{"formula": "SbP5", "sg": "Cm", "xc": "r²SCAN+rVV10", "hole mass along an axis tilted 16° from [10−1] [m_e]": 0.76, "hole mass along an axis tilted 32° from [101] [m_e]": 1.0, "m_h* (∥ b) [m_e]": 3.8}
{"formula": "C30H46", "sg": "P-1", "xc": "r²SCAN+rVV10", "hole effective mass at 9° from the normal to the ab plane [m_e]": 3.7, "hole effective mass at 9° from the a axis [m_e]": 6.5}
{"formula": "ReBrCl3", "sg": "C2/m", "xc": "r²SCAN+rVV10", "hole effective mass at 15° from the a axis [m_e]": 3.7, "hole effective mass at 15° from the normal to the ab plane [m_e]": 5.8, "m_h* (∥ b) [m_e]": 9.8}
{"formula": "Rb2Te2", "sg": "P-62m", "xc": "r²SCAN+rVV10", "hole effective mass m_h* in the (001) plane [m_e]": 3.4, "c-axis hole effective mass [m_e]": 0.70}
{"formula": "2H-TaSe2", "xc": "r²SCAN+rVV10", "hole effective mass m_h* in the (001) plane [m_e]": 1.2, "c-axis hole effective mass [m_e]": 2.9}
{"formula": "Cs3Bi2Br6Cl3", "sg": "P-3m1", "xc": "r²SCAN+rVV10", "hole effective mass m_h* in the (001) plane [m_e]": 2.4, "c-axis hole effective mass [m_e]": 0.60}
{"formula": "Ag2Cr2TiSe6", "sg": "P-31m", "xc": "r2SCAN", "hole effective mass m_h* in the (001) plane [m_e]": 0.33, "c-axis hole effective mass [m_e]": 0.95}
{"formula": "Fr3K(SeO3)2", "sg": "P-3m1", "xc": "r2SCAN", "hole effective mass m_h* in the (001) plane [m_e]": 26, "c-axis hole effective mass [m_e]": 2.1}
{"formula": "Zn2NCl", "sg": "Pna21", "xc": "r2SCAN", "effective mass of holes in the a direction [m_e]": 0.82, "m_h* (∥ b) [m_e]": 3.0, "c-axis hole effective mass [m_e]": 5.7}
{"formula": "PbCuScS3", "sg": "Cmcm", "xc": "r2SCAN", "effective mass of holes in the a direction [m_e]": 0.57, "c-axis hole effective mass [m_e]": 1.7, "m_h* (∥ b) [m_e]": 3.6}
{"formula": "BaUO3", "sg": "Imma", "xc": "r²SCAN+U", "m_h* (∥ b) [m_e]": 2.9, "c-axis hole effective mass [m_e]": 11, "effective mass of holes in the a direction [m_e]": 12}
{"formula": "K2ScGaBr6", "sg": "R-3", "xc": "r²SCAN+rVV10", "hole effective mass m_h* in the (001) plane [m_e]": 1.3, "c-axis hole effective mass [m_e]": 1.5}
{"formula": "Na2PbO2", "sg": "Pbcn", "xc": "r2SCAN", "effective mass of holes in the a direction [m_e]": 1.7, "c-axis hole effective mass [m_e]": 5.6, "m_h* (∥ b) [m_e]": 8.1}
{"formula": "Tl2Se2O5", "sg": "P1", "xc": "r2SCAN", "hole effective mass at 2° from the a axis [m_e]": 1.8, "hole mass along an axis tilted 16° from [01−1] [m_e]": 3.8, "hole mass along an axis tilted 18° from [011] [m_e]": 8.9}
{"formula": "Ag2Cr2SbS6", "sg": "C2/m", "xc": "r2SCAN", "m_h* (∥ b) [m_e]": 1.1, "effective mass of holes in the a direction [m_e]": 1.4}
{"formula": "PbThTe3", "sg": "P21/m", "xc": "r²SCAN+rVV10", "hole effective mass m_h* at 6° from [001] [m_e]": 0.49, "m_h* (∥ b) [m_e]": 0.82, "hole effective mass m_h* at 6° from the (100) normal [m_e]": 0.97}
{"formula": "Cs4RbF5", "sg": "I4/m", "xc": "r2SCAN", "hole effective mass m_h* in the (001) plane [m_e]": 5.7, "c-axis hole effective mass [m_e]": 1.1}
{"formula": "Y2ZnMnO6", "sg": "P21/c", "xc": "r²SCAN+U", "m_h* (∥ b) [m_e]": 5.1, "hole effective mass m_h* at 20° from the (100) normal [m_e]": 5.5, "m_h* along [10−1] [m_e]": 7.8}
{"formula": "LiCa2CoN2", "sg": "P42/mnm", "xc": "r2SCAN", "hole effective mass m_h* in the (001) plane [m_e]": 6.3, "c-axis hole effective mass [m_e]": 6.2}
{"formula": "BaMnO2I", "sg": "Cmcm", "xc": "r²SCAN+U+rVV10", "effective mass of holes in the a direction [m_e]": 0.80, "c-axis hole effective mass [m_e]": 0.97, "m_h* (∥ b) [m_e]": 5.1}
{"formula": "BaLaBi2S6", "sg": "P21/c", "xc": "r²SCAN+rVV10", "hole mass along an axis tilted 28° from [10−1] [m_e]": 0.51, "hole mass along an axis tilted 33° from [101] [m_e]": 1.9, "m_h* (∥ b) [m_e]": 17}
{"formula": "PbZnUO5", "sg": "C2/c", "xc": "r2SCAN", "m_h* (∥ b) [m_e]": 3.2, "hole effective mass at 7° from the a axis [m_e]": 3.3, "hole effective mass at 7° from the normal to the ab plane [m_e]": 11}
{"formula": "AgPu(PO4)2", "sg": "P-1", "xc": "r2SCAN", "hole mass along an axis tilted 19° from [111] [m_e]": 6.5, "effective mass of holes at 18° to the ac-plane normal [m_e]": 7.8, "hole mass along an axis tilted 13° from [10−1] [m_e]": 43}
{"formula": "C20H14ClN", "sg": "P-1", "xc": "r²SCAN+rVV10", "hole mass along an axis tilted 28° from [101] [m_e]": 6.4, "hole mass along an axis tilted 21° from [10−1] [m_e]": 13}